Simulation summary

At the HISS level, the orthorhombic Ti$_3$Pt$_2$NiSi$_3$(010) surface in Imm2, #44 (12.2 Å thick layer) (remark: doubtful: it includes the strain energy of another functional's geometry) shows a surface energy of 2.42 J/m².
According to r2SCAN, the monoclinic LiBeN(001) surface in P2$_1$/c, #14 (9.4 Å thick layer) has a surface energy of 2.65 J/m².
At the r2SCAN level, a (20-1) slab of LSO (lutetium monosilicate) (terminated by O over O) shows a surface energy of 1.20 J/m².
According to PBEsol, the tetragonal Ti$_4$WRu$_3$(110) surface in P4/mmm, #123 (8.6 Å thick layer) has a surface energy of 2.87 J/m².